DFT results

At the r2SCANh level, AlCuGeTe4 in I-4 shows a total magnetic moment per atom of 0.0 μ_B/atom.